Simulation summary

When AgAu2SnTe4 (space group I-42m, #121) is calculated with r2SCAN+rVV10, the elastic modulus c11 is 62.8 GPa, the elastic modulus c12 is 50.0 GPa, the elastic modulus c13 is 50.5 GPa, the elastic modulus c33 is 64.3 GPa, the elastic modulus c44 is 17.4 GPa and the elastic modulus c66 is 17.0 GPa.
We ran DFT (r2SCAN) on SrPdCuGe2 (space group I-4m2, #119) and found that its elastic modulus c11 is 147 GPa, its elastic modulus c12 is 41.9 GPa, its elastic modulus c13 is 64.4 GPa, its elastic modulus c33 is 119 GPa, its elastic modulus c44 is 38.8 GPa and its elastic modulus c66 is 27.9 GPa.
When C12H10I3N2Sb (space group P-1, #2) is calculated with r2SCAN+rVV10, the elastic modulus c11 is 44.7 GPa, the elastic modulus c12 is 33.1 GPa, the elastic modulus c13 is 6.9 GPa, the elastic modulus c22 is 34.0 GPa, the elastic modulus c23 is 7.3 GPa and the elastic modulus c33 is 15.2 GPa.
When AgRu(PO4)2 (space group C2/m, #12) is calculated with DFT (r2SCAN), the elastic modulus c44 is 26.1 GPa, the elastic modulus c55 is 53.3 GPa, the elastic modulus c66 is 43.2 GPa, the elastic modulus c15 is 32.2 GPa, the elastic modulus c25 is 27.4 GPa and the elastic modulus c35 is 19.6 GPa.
We ran DFT (r2SCAN) on Mg2ScTaO6 (space group R3, #146) and found that its elastic modulus c11 is 314 GPa, its elastic modulus c12 is 126 GPa, its elastic modulus c13 is 101 GPa, its elastic modulus c33 is 281 GPa, its elastic modulus c44 is 94.3 GPa and its elastic modulus c14 is 8.1 GPa.
When InRuO4 (space group P2/c, #13) is calculated with DFT (r2SCAN), the elastic modulus c46 is 0.8 GPa.
When MnZrSe3 (space group P21/m) is calculated with r2SCAN+rVV10, the elastic modulus c46 is -1.4 GPa.
We ran DFT (r2SCAN) on Ti3Nb2Zn3 (space group Immm) and found that its elastic modulus c11 is 159 GPa, its elastic modulus c12 is 138 GPa, its elastic modulus c13 is 87.2 GPa, its elastic modulus c22 is 153 GPa, its elastic modulus c23 is 109 GPa and its elastic modulus c33 is 174 GPa.
We ran DFT (r2SCAN) on Sr2Ag2Ge (space group C2/c) and found that its elastic modulus c44 is 24.6 GPa, its elastic modulus c55 is 25.8 GPa, its elastic modulus c66 is 17.0 GPa, its elastic modulus c15 is -6.3 GPa, its elastic modulus c25 is 6.8 GPa and its elastic modulus c35 is -7.3 GPa.
We ran DFT (r2SCAN) on Sc6SnAs2S3 (space group C2/m, #12) and found that its elastic modulus c11 is 185 GPa, its elastic modulus c12 is 41.4 GPa, its elastic modulus c13 is 34.4 GPa, its elastic modulus c22 is 147 GPa, its elastic modulus c23 is 73.9 GPa and its elastic modulus c33 is 160 GPa.
We ran DFT (r2SCAN) on Ta2RuPtSn2 (space group I-42d, #122) and found that its elastic modulus c11 is 273 GPa, its elastic modulus c12 is 138 GPa, its elastic modulus c13 is 137 GPa, its elastic modulus c33 is 275 GPa, its elastic modulus c44 is 81.6 GPa and its elastic modulus c66 is 80.4 GPa.
When Ga(NO2)(NO3)4 (space group C2, #5) is calculated with r2SCAN+rVV10, the elastic modulus c44 is 7.1 GPa, the elastic modulus c55 is 9.5 GPa, the elastic modulus c66 is 7.8 GPa, the elastic modulus c15 is -1.7 GPa, the elastic modulus c25 is 2.7 GPa and the elastic modulus c35 is -1.3 GPa.
When PdAu (space group Pmma, #51) is calculated with DFT (r2SCAN), the elastic modulus c11 is 250 GPa, the elastic modulus c12 is 123 GPa, the elastic modulus c13 is 114 GPa, the elastic modulus c22 is 204 GPa, the elastic modulus c23 is 167 GPa and the elastic modulus c33 is 241 GPa.
We ran r2SCAN+rVV10 on Ca4PI5 (space group C2/m, #12) and found that its elastic modulus c46 is -1.2 GPa.
We ran r2SCAN+rVV10 on kesterite AgCuZnSnSe4 and found that its elastic modulus c11 is 78.4 GPa, its elastic modulus c12 is 54.3 GPa, its elastic modulus c13 is 53.9 GPa, its elastic modulus c33 is 78.0 GPa, its elastic modulus c44 is 27.2 GPa and its elastic modulus c66 is 29.5 GPa.
When SrRuO3 (space group Cmmm, #65) is calculated with DFT (r2SCAN), the elastic modulus c11 is 272 GPa, the elastic modulus c12 is 64.5 GPa, the elastic modulus c13 is 85.9 GPa, the elastic modulus c22 is 284 GPa, the elastic modulus c23 is 65.3 GPa and the elastic modulus c33 is 439 GPa.
When Nd2Zn5Pb (space group Cmcm, #63) is calculated with DFT (r2SCAN), the elastic modulus c44 is 34.0 GPa, the elastic modulus c55 is 59.3 GPa and the elastic modulus c66 is 42.7 GPa.
When C12H10Cl3N2Sb (space group P-1) is calculated with r2SCAN+rVV10, the elastic modulus c44 is 1.6 GPa, the elastic modulus c55 is 2.7 GPa, the elastic modulus c66 is 33.3 GPa, the elastic modulus c14 is 1.4 GPa, the elastic modulus c15 is 0.9 GPa and the elastic modulus c16 is 35.6 GPa.
We ran DFT (r2SCAN) on Ca2Pt2P (space group C2/c, #15) and found that its elastic modulus c44 is 34.1 GPa, its elastic modulus c55 is 32.6 GPa, its elastic modulus c66 is 53.9 GPa, its elastic modulus c15 is -3.2 GPa, its elastic modulus c25 is 4.4 GPa and its elastic modulus c35 is -9.7 GPa.
When Y2MgAl3 (space group P63/mmc) is calculated with DFT (r2SCAN), the elastic modulus c11 is 144 GPa, the elastic modulus c12 is 32.2 GPa, the elastic modulus c13 is 43.4 GPa, the elastic modulus c33 is 119 GPa and the elastic modulus c44 is 51.6 GPa.
We ran DFT (r2SCAN) on ThTa2O7 (space group C2/m, #12) and found that its elastic modulus c44 is 52.1 GPa, its elastic modulus c55 is 75.1 GPa, its elastic modulus c66 is 46.0 GPa, its elastic modulus c15 is -3.0 GPa, its elastic modulus c25 is -9.5 GPa and its elastic modulus c35 is -38.1 GPa.
When SrCoAs2O7 (space group P2_1/c, #14) is calculated with r2SCAN+U, the elastic modulus c11 is 119 GPa, the elastic modulus c12 is 49.6 GPa, the elastic modulus c13 is 40.7 GPa, the elastic modulus c22 is 106 GPa, the elastic modulus c23 is 33.9 GPa and the elastic modulus c33 is 90.0 GPa.
We ran DFT (r2SCAN) on FeGaGe (space group Fddd, #70) and found that its elastic modulus c11 is 175 GPa, its elastic modulus c12 is 76.4 GPa, its elastic modulus c13 is 50.2 GPa, its elastic modulus c22 is 199 GPa, its elastic modulus c23 is 45.0 GPa and its elastic modulus c33 is 242 GPa.
When ThNiSi (space group I41md) is calculated with DFT (r2SCAN), the elastic modulus c11 is 193 GPa, the elastic modulus c12 is 86.5 GPa, the elastic modulus c13 is 102 GPa, the elastic modulus c33 is 187 GPa, the elastic modulus c44 is 32.0 GPa and the elastic modulus c66 is 56.1 GPa.